Computed values

According to WC, InCdAsS (R3m, No. 160) has a lowest zone-centre optic mode frequency (negative when imaginary) of 39.44 cm-1. At the HSE06 level, Pb4GeSn3 (Cm, No. 8) shows a lowest zone-centre optic mode frequency (negative when imaginary) of 16.87 cm-1. At the HSE06 level, AlPdSb (F-43m, No. 216) shows a lowest zone-centre optic mode frequency (negative when imaginary) of 163.5 cm-1. According to PBEsol, LiRbS (P-6m2, No. 187) has a lowest zone-centre optic mode frequency (negative when imaginary) of 111.1 cm-1, a Tr(κ_L)/3 at 300 K of 2.540 W m⁻¹ K⁻¹, a lattice thermal conductivity perpendicular to the c axis at 300 K of 2.923 W m⁻¹ K⁻¹, a lattice contribution to the c-axis thermal conductivity at 300 K of 1.774 W m⁻¹ K⁻¹ and a mean phonon thermal conductivity κ_ph at 300 K, excluding phonon-isotope scattering of 2.599 W m⁻¹ K⁻¹.